With r²SCAN, we obtain for the Re-Mn-Ru compound ReMnRu [Amm2] a magnetic moment of 0.00 μ_B/atom. Calculations on the Cs-Hg-Bi compound CsHgBi [P-6m2] with r²SCAN+rVV10 yield a magnetic moment of 0.00 μ_B/atom. Calculations on the potassium copper sulfide KCu<sub>3</sub>S<sub>2</sub> [C2/m] with r²SCAN yield a magnetic moment of 0.00 μ_B/atom. Calculations on LiLu<sub>2</sub>CCl<sub>2</sub> [P-3m1] with r²SCAN yield a magnetic moment of 0.00 μ_B/atom.